formula, symmetry, functional, result
NaHfTaWO8, I-4, DFT (r2SCAN), cell volume 277.0 Å³; number of formula units Z 2
AgCuAl2Se4, I-42m, DFT (PBEsol), volume of the conventional unit cell (16 atoms) 362.5 Å³; volume per atom 22.66 Å³